Ca3LaSn2 in Pmc2_1, orthorhombic | DFT (r2SCAN) | unsigned on-site spin magnetic moment (La, w/ SOC): 0.21 μB | net spin moment μS from a spin-orbit calculation: 0.95 μB per formula unit
La3Ni2Zn4 in C2/m, monoclinic | DFT (r2SCAN) | plasma frequency ωp: 3.96 eV | RMS Fermi velocity: 4.33 ×10⁵ m/s | product of resistivity and mean free path: 14.8 ×10⁻¹⁶ Ω m² | min. plasma freq.: 3.45 eV | highest plasma frequency ωp in any direction: 4.42 eV | resistivity–mean free path product along the best axis: 12.4 ×10⁻¹⁶ Ω m²
AgPbInCl6 in P-31c, trigonal | r²SCAN+rVV10 | mean Bader atomic volume of silver: 19.1 Å^3 | mean Bader atomic volume of lead: 24.6 Å^3 | mean Bader atomic volume of indium: 13.6 Å^3 | mean Bader atomic volume of chlorine: 30.4 Å^3
In(101) on HfO2(111) (baddeleyite structure) | r²SCAN+rVV10 (remark: this method failed a lab check: a work of adhesion's change between two substrates) | work of separation: 0.570 J/m2 | work of adhesion Wad (at most 2γ_metal): 0.566 J/m2 | Young contact angle θY: 84.6 °
PbZnSSe in P63mc, on the lattice of HgZnSSe | hybrid DFT (HSE06) | calculated band-gap energy: 1.1 eV
Rh3Pt12Zn in P4/mmm, tetragonal | DFT (r2SCAN) | plasma frequency ωp: 5.16 eV | RMS Fermi velocity: 3.52 ×10⁵ m/s | product of resistivity and mean free path: 7.69 ×10⁻¹⁶ Ω m² | min. plasma freq.: 3.82 eV | highest plasma frequency ωp in any direction: 5.71 eV | resistivity–mean free path product along the best axis: 6.38 ×10⁻¹⁶ Ω m²
Rb2Cu2O3 in Ima2, orthorhombic | r²SCAN+U | net magnetization: 0.0 Bohr magnetons per atom
Cu2O2F in I4/mmm | DFT (r2SCAN) | abs. cross section per particle volume (small sphere in water, 400–700 nm): 42 μm²/μm³ | abs. cross section per particle volume (small sphere in water, 700–1350 nm): 7.7 μm²/μm³